First-principles data

When Sr₂CoO₃Cl (P2₁/m) is calculated with r²SCAN+U shifted to the HSE06 gap, the zero-frequency electronic refractive index is 2.01, the electronic contribution to the dielectric constant is 4.05, the refractive index n (λ = 589 nm) is 2.12, the birefringence in the long-wavelength limit is 0.111, the birefringence (λ = 589 nm) is 0.186 and the Abbe's number is 9.5.
When the (001) facet of VNbO₄ (I4₁/a) (10.1 Å thick) is calculated with BEEF-vdW (remark: doubtful: it includes the strain energy of another functional's geometry), the surface energy is -0.03 J/m^2.